Ba2MgCl6 (space group P-62m) was studied in DFT-PBEsol, where its unit-cell volume (9 atoms) equals 220.2 Å³.